DFT results

The neutral point defect V_Ag in Hf₂AgZn₂ (space group P4/mbm, #127) (supercell size: 30 atoms, reference: pure elements) was studied in PET-OMAD-S (machine-learned potential), where its E_form equals 2.10 eV. Within r²SCAN with HSE06 band edges, the point defect P_Zr in monoclinic zirconium dioxide is found to have a zero-phonon line for hole capture in charge state -1 of 2.79 eV and a mean phonon energy Eph for capture of a hole by the -1 charge state of 74 meV. Within the study of adsorption in HSE06 (starting from r²SCAN's structures), LiCuSb(111) (space group F4̄3m, #216) (remark: on one of two sides that nearly tie) is found to have a hydrogen adsorption energy calculated with the HSE06 hybrid functional of -0.32 eV. The (100) surface of CdGa4O7 (space group C2/c) was studied in DFT (r2SCAN), where its γ_surf equals 1.15 J/m². Within DFT (r2SCAN), SrMnPoO₆ (space group P312, #149) is found to have a magnitude of ms(Mn) with SOC of 2.46 Bohr magnetons. Within rSCAN, HfZr₂PdNi₃As₄ (space group Pm, #6) is found to have a DOS within ~0.4 eV of EF of 0.316 states/eV per atom. Fe3Ge (space group Pm-3m) (-2% uniaxial strain along [001]) was studied in DFT (LDA), where its μ_orb of the most magnetic element equals 0.069 Bohr magnetons, its strain energy equals 1.156 meV/atom and its uniaxial stress (tension positive) equals -1.427 GPa. Within DFT (r2SCAN), Hf3CoRu2 (space group P4/mmm) is found to have a shear modulus of 95.8 GPa, a tensile modulus of 245 GPa, a Poisson's coefficient ν of 0.28, a crystal density of 13.3 g/cm^3, a bulk modulus of 186 GPa and a universal anisotropy index A^U of 0.14.